Calculated properties

With DFT-r2SCAN, we obtain for BaCaSn2O6 [Fm-3m] a cell volume of 543.7 Å³, a number of formula units Z of 4 and a volume per atom of 13.59 Å³.
With DFT-r2SCAN, we obtain for intermetallic Pd3Zn [Pm-3m] a unit cell volume (Z = 1) of 58.04 Å³.
Calculations on MgZnO2 [Cmmm] with MACE-MPA-0 (machine-learned potential) yield a cell volume of 205.0 Å³ and a number of atoms in the cell of 16.
Calculations on La3AlO6 (lanthanum aluminum oxide) [Cmc21] with r²SCANh yield a conventional cell volume (40 atoms) of 619.6 Å³ and a volume per atom of 15.49 Å³.
With r²SCAN+rVV10, we obtain for Y2SbAs [I41/amd] a volume of the unit cell of 432.8 Å³, a number of formula units Z of 4 and a volume per atom of 27.05 Å³.
Calculations on gallium sesquioxide [Pnma] with DFT-PBEsol (remark: doubtful: a label or description may not fit the structure that was computed) yield a volume of the unit cell (Z = 4) of 236.4 Å³ and a volume per atom of 11.82 Å³.
With DFT-HSE06, we obtain for intermetallic PdZn5 [Amm2] a volume of the unit cell (Z = 2) of 173.4 Å³.
Calculations on intermetallic NdZn2Ga2 [I4/mmm] with DFT-r2SCAN yield a conventional cell volume (10 atoms) of 187.3 Å³.
Calculations on K2CaF4 [I4/mmm] with SevenNet-l3i5 (machine-learned potential) yield a unit cell volume of 270.4 Å³, a number of formula units Z of 2 and a volume per atom of 19.31 Å³.
With PET-MAD-S 1.6 (machine-learned potential), we obtain for RhPt5Pd4 [P4/mmm] a volume of the conventional unit cell (Z = 1) of 150.2 Å³ and a volume per atom of 15.02 Å³.
Calculations on intermetallic FePdNi2 [R3m] with EAM (force field) yield a cell volume (hexagonal axes, 12 atoms) of 147.0 Å³.
Calculations on Zn3Sn3P4 (zinc tin phosphide) [P-1] with r²SCAN+rVV10 yield a volume of the conventional unit cell (Z = 8) of 1874 Å³ and a volume per atom of 23.43 Å³.
With DFT-r2SCAN, we obtain for intermetallic CaAgAl [P-6m2] a conventional cell volume (3 atoms) of 68.73 Å³.
With DFT-PBEsol, we obtain for KScS2 [P63/mmc] a unit-cell volume of 178.4 Å³ and a number of formula units Z of 2.
Calculations on Sr7CuSn8O24 (strontium copper tin oxide) [P4mm] with r²SCANh yield a unit-cell volume (40 atoms) of 527.2 Å³.
With PET-OMAD-S (machine-learned potential), we obtain for intermetallic LaPdZnPb2 [I-4m2] a cell volume of 241.4 Å³, a number of atoms in the cell of 10 and a volume per atom of 24.14 Å³.
With DFT-HSE06, we obtain for orthorhombic perovskite lanthanum scandium oxide a volume of the conventional unit cell (Z = 4) of 265.0 Å³.
With SevenNet-l3i5 (machine-learned potential), we obtain for CrW2Si2C5 [P3m1] a unit cell volume (10 atoms) of 114.2 Å³.
With DFT-PBEsol, we obtain for Be2HgZn2Se5 [R3m] a volume of the conventional unit cell (hexagonal axes, 30 atoms) of 640.7 Å³.
With r²SCAN+rVV10, we obtain for CaRuP (calcium ruthenium phosphide) [P4/nmm] a cell volume of 109.2 Å³, a number of atoms in the cell of 6 and a volume per atom of 18.20 Å³.
With PET-MAD-S 1.6 (machine-learned potential), we obtain for ordered Na0.5Li0.5ZnI3 [Cm] a unit cell volume (20 atoms) of 696.5 Å³.
With DFT (LDA), we obtain for LiScTe4 (lithium scandium telluride) [P21/c] a unit-cell volume (Z = 2) of 323.8 Å³.
Calculations on Lu2SbO2 [I4/mmm] with DFT-HSE06 yield a unit cell volume of 186.3 Å³ and a number of formula units Z of 2.
With DFT-r2SCAN, we obtain for Rb8Cs6Si4Te3F24 [R-3m] a volume of the conventional unit cell (hexagonal axes, 135 atoms) of 3401 Å³.
Calculations on BeMg3SeTe3 [Pmm2] with DFT-r2SCAN yield a unit-cell volume (8 atoms) of 231.3 Å³.
Calculations on Ca2CuN2 (calcium copper nitride) [C2/m] with r²SCAN+rVV10 yield a volume of the conventional unit cell (20 atoms) of 307.6 Å³.
Calculations on ZnAlBiTe [R3m] with DFT-PBEsol yield a unit cell volume (hexagonal axes, Z = 3) of 359.7 Å³.
With r²SCAN+U, we obtain for red copper oxide [C2/m] a conventional cell volume (Z = 8) of 309.1 Å³ and a volume per atom of 12.88 Å³.
Calculations on La3Mg2Pd4 [C2/m] with DFT-r2SCAN yield a unit cell volume (18 atoms) of 423.2 Å³.
With PET-OMat-S (machine-learned potential), we obtain for GaCr4SiC2 [P-6m2] a volume of the conventional unit cell of 87.03 Å³ and a number of atoms in the cell of 8.
Calculations on 2H-stannic sulfide [P-3m1] with optPBE-vdW yield a unit cell volume of 72.70 Å³, a number of formula units Z of 1 and a volume per atom of 24.23 Å³.
Calculations on intermetallic Fe2RuGa [F-43m] with DFT-r2SCAN yield a conventional cell volume (Z = 4) of 204.6 Å³.